Simulation summary

Zr replacing Ti (Zr_Ti) in AlCo5NbTi (space group P4/mmm) (site fraction 1/4) was studied in PBEsol+DMFT, where its maximum long-time d-shell magnetic moment in the paramagnetic phase equals 0.446 Bohr magnetons and its highest instantaneous on-site magnetic moment of the d electrons equals 1.738 Bohr magnetons.

Al4CuNiRh6 (space group I4/mmm) was studied in PBEsol+DMFT, where its maximum long-time d-shell magnetic moment in the paramagnetic phase equals 0.769 Bohr magnetons and its highest instantaneous on-site magnetic moment of the d electrons equals 1.151 Bohr magnetons.

Within PBEsol+DMFT, Al5Co2NiPtRu (space group Amm2) is found to have a maximum long-time d-shell magnetic moment in the paramagnetic phase of 0.270 Bohr magnetons, a highest instantaneous on-site magnetic moment of the d electrons of 1.347 Bohr magnetons and a quasi-particle mass in units of the bare band mass of 1.342.

Within PBEsol+DMFT, YCoF5 (space group C2/c) is found to have a maximum long-time d-shell magnetic moment in the paramagnetic phase of 2.925 Bohr magnetons and a highest instantaneous on-site magnetic moment of the d electrons of 2.938 Bohr magnetons.